[MACE-MPA-0 (machine-learned potential)] lutetium niobate (I41/amd): unit cell volume (Z = 4) = 345.2 Å³
[DFT (r2SCAN)] Hf6C5 (C2/m): unit cell volume = 300.3 Å³, number of formula units Z = 2, volume per atom = 13.65 Å³
[DFT (PBEsol)] TiTaCu2 (Pmmm): unit cell volume = 56.34 Å³, number of atoms in the cell = 4, volume per atom = 14.09 Å³
[hybrid DFT (HSE06)] Sr5Ta4O15 (P-3m1): unit cell volume (Z = 1) = 320.4 Å³
[DFT (r2SCAN)] In3GaAl2N6 (P1): unit cell volume = 311.2 Å³, number of formula units Z = 2
[PET-OMat-S (machine-learned potential)] Cd5Y (Cmmm): unit cell volume (12 atoms) = 283.9 Å³
[DFT (r2SCAN)] InSnSb (R3m): unit cell volume (hexagonal axes) = 536.6 Å³, number of formula units Z = 6
[hybrid DFT (HSE06)] CsCu3S2 (P-3m1): unit cell volume = 173.6 Å³, number of formula units Z = 1
[GAM] Ba2RuMgN (P4/mmm): unit cell volume = 137.6 Å³, number of atoms in the cell = 5
[WC] hexagonal cadmium(II) sulfide: unit cell volume (Z = 2) = 98.04 Å³
[DFT (PBEsol)] Ba4Bi3 (I-43d): unit cell volume = 1154 Å³, number of atoms in the cell = 28
[DFT (LDA)] MgZn2S3 (Cc): unit cell volume = 473.0 Å³, number of atoms in the cell = 24, volume per atom = 19.71 Å³
[DFT (r2SCAN)] NaHoP4O12 (P21/c): unit cell volume (72 atoms) = 898.6 Å³
[DFT (PBEsol)] SnGeSe2 (Pm): unit cell volume = 98.39 Å³, number of formula units Z = 1, volume per atom = 24.60 Å³
[DFT (PBEsol)] HfCoNiGa (Imm2): unit cell volume = 106.7 Å³, number of formula units Z = 2, volume per atom = 13.33 Å³
[DFT (r2SCAN)] NaSr3SnSe3 (I-43m): unit cell volume = 1974 Å³, number of formula units Z = 8, volume per atom = 30.85 Å³
[DFT (PBEsol)] LaSn (Cmcm): unit cell volume = 247.5 Å³, number of atoms in the cell = 8
[PET-MAD-S 1.6 (machine-learned potential)] In2GaAlTe4 (C2): unit cell volume (16 atoms) = 538.3 Å³, volume per atom = 33.64 Å³
[DFT (r2SCAN)] Nb3CoAl3Si2 (P-62m): unit cell volume (Z = 1) = 131.5 Å³, volume per atom = 14.61 Å³
[DFT (r2SCAN)] VFeCo6 (P-6m2) (remark: doubtful): unit cell volume (Z = 1) = 88.24 Å³
[LAK] Mn3Al2Si3O12 (Ia-3d): unit cell volume (160 atoms) = 1587 Å³
[DFT (PBE)] InAlN2 (P3m1): unit cell volume = 212.3 Å³, number of formula units Z = 4, volume per atom = 13.27 Å³
[PET-OMAD-S (machine-learned potential)] H-lanthanum borate (P21/m): unit cell volume (Z = 2) = 132.3 Å³, volume per atom = 13.23 Å³
[DFT (PBE)] V2FeSi6 (C222): unit cell volume (Z = 2) = 221.2 Å³